With PBEsol, we obtain for PbYb (P4/mmm) a cell volume of 54.81 Å³, a number of formula units Z of 1 and a volume per atom of 27.41 Å³.
Calculations on cubic AlSb with PBEsol+D3(BJ) yield a unit cell volume of 225.9 Å³ and a number of atoms in the cell of 8.
Calculations on Na8Pd4TeS7 (Pm) with rev-vdW-DF2 yield a unit cell volume (20 atoms) of 416.0 Å³.
With r2SCAN, we obtain for Pt₂Ni₃Co (P2/m) a unit cell volume of 74.64 Å³ and a number of formula units Z of 1.